Simulation summary

| Compound | Symmetry | Method | Unit-cell volume (Z = 4) [Å³] |
|---|---|---|---|
| PbSn2SSe2 | Fmmm | DFT (PBEsol) | 627.7 |